Computed values

r2SCAN run on Ca3LaFe4C4 [I4mm, tetragonal] finished: N(E) within ~0.4 eV of E_F = 0.713 states/eV per atom, Γ-point frequency of the computational cell's topmost phonon branch = 632.9 1/cm, enthalpy of mixing ΔH_mix from the P4/nmm end members CaFeC and LaFeC = 7.751 meV per atom
r²SCAN+SOC run on MgY2ScC [P4/mmm, tetragonal], neutral Mg antisite on the Sc site, 40-atom simulation cell finished: N(E) within ~0.4 eV of E_F = 0.825 states/eV per atom
HSE06+D3(BJ) run on ZrWMo2S8 [P-6m2, hexagonal] finished: N(E) within ~0.4 eV of E_F = 0.094 states/eV per atom
rSCAN run on AgHgAlGaO4 [P-6m2, hexagonal], SL with (m, n) = (2, 2) finished: N(E) within ~0.4 eV of E_F = 0.285 states/eV per atom
HISS run on Zr6N5O [C2/m] finished: N(E) within ~0.4 eV of E_F = 0.285 states/eV per atom
LDA run on Y2PTe [R-3m, rhombohedral], neutral vacancy on the Te sublattice, 28-atom simulation cell finished: N(E) within ~0.4 eV of E_F = 0.424 states/eV per atom
r²SCAN+SOC run on CuIn [I4/m], neutral In interstitial, 24-atom cell finished: N(E) within ~0.4 eV of E_F = 0.344 states/eV per atom
GAM run on NiAuIn4 [P4/mmm, tetragonal], neutral vacancy on the In sublattice, 24-atom simulation cell finished: N(E) within ~0.4 eV of E_F = 0.411 states/eV per atom
r2SCAN run on Sr2Zn3Al5 [P-4m2, tetragonal], neutral vacancy on the Al sublattice (site 3 of 4), 30-atom simulation cell (remark: doubtful) finished: N(E) within ~0.4 eV of E_F = 0.355 states/eV per atom
PBEsol run on Ti4Ir2Si3Ge [Amm2, orthorhombic] finished: N(E) within ~0.4 eV of E_F = 0.563 states/eV per atom
PBEsol run on Ni3In [Pm-3m], Fe substituting for In, 1 in 8 finished: N(E) within ~0.4 eV of E_F = 1.059 states/eV per atom, spin polarisation near the Fermi level = -28.42 %, total spin moment per cell = 9.784 Bohr magnetons, maximum spin magnetic moment on a single atom = 2.890 Bohr magnetons
HSE06 run on Lu2Ir2O7 [Fd-3m, cubic], S-on-O substitution (next to 4 Lu), 1 out of 28 (remark: doubtful: the cells may be in different spin or electronic states, so their differences needn't come from the stated change) finished: N(E) within ~0.4 eV of E_F = 0.155 states/eV per atom
r2SCAN run on YRu4As6P6 [R-3, rhombohedral] finished: N(E) within ~0.4 eV of E_F = 0.260 states/eV per atom, enthalpy of mixing ΔH_mix from the Im-3 end members YRu4P12 and YRu4As12 = 30.73 meV per atom
TM run on YAgAuIn [I-4m2] finished: N(E) within ~0.4 eV of E_F = 0.363 states/eV per atom, enthalpy of mixing ΔH_mix from the Fm-3m end members YAg2In and YAu2In = -11.41 meV per atom
MS-PBEl run on Mn2Pd3Al [P4mm], spins alternating (101) planes finished: N(E) within ~0.4 eV of E_F = 0.425 states/eV per atom, maximum spin magnetic moment on a single atom = 3.979 Bohr magnetons
r2SCAN run on CrTi3C3N [Cm, monoclinic], neutral vacancy on the C sublattice (site 1 of 3), 32-atom simulation cell finished: N(E) within ~0.4 eV of E_F = 0.252 states/eV per atom, spin polarisation near the Fermi level = -0.64 %, total spin moment per cell = 0.124 Bohr magnetons, maximum spin magnetic moment on a single atom = 2.303 Bohr magnetons
r2SCAN run on Co2FeAl [Fm-3m, cubic], Sb-on-Co substitution, 1 out of 16 finished: N(E) within ~0.4 eV of E_F = 0.251 states/eV per atom, spin polarisation near the Fermi level = 26.50 %, total spin moment per cell = 42 Bohr magnetons, maximum spin magnetic moment on a single atom = 2.984 Bohr magnetons
HSE06 run on Mg2La2Sb2O [I4/mmm] finished: N(E) within ~0.4 eV of E_F = 0.370 states/eV per atom
vdW-DF2 run on Pt3S8 [R-3, rhombohedral] finished: N(E) within ~0.4 eV of E_F = 0.557 states/eV per atom
vdW-DF2 run on TaTi3Al8 [Cm, monoclinic] finished: N(E) within ~0.4 eV of E_F = 0.439 states/eV per atom
HSE06 run on Sc8AsP3Se4 [R-3m, rhombohedral] finished: N(E) within ~0.4 eV of E_F = 0.313 states/eV per atom
r2SCAN run on Mo6C5 [C2/m] finished: N(E) within ~0.4 eV of E_F = 0.577 states/eV per atom, shear modulus (VRH average) = 102.4 GPa, VRH-averaged elastic modulus E = 262.4 GPa, Poisson's ratio ν_H in the Hill approximation = 0.281, polycrystalline longitudinal sound velocity = 6.315 km s⁻¹, transverse wave speed c_T in a polycrystalline solid = 3.484 km s⁻¹
r2SCAN run on Ba3CrN3 [P6_3/m, hexagonal], B-on-N substitution, 1 out of 12 finished: N(E) within ~0.4 eV of E_F = 0.209 states/eV per atom, spin polarisation near the Fermi level = -2.91 %, total spin moment per cell = 1.974 Bohr magnetons, maximum spin magnetic moment on a single atom = 0.128 Bohr magnetons
r2SCAN run on Nb2V2PdIn [Cmm2, orthorhombic], -0.8% [010] uniaxial strain finished: N(E) within ~0.4 eV of E_F = 0.754 states/eV per atom, strain energy per atom = 0.841 meV per atom, uniaxial stress σ (positive in tension) = -1.731 GPa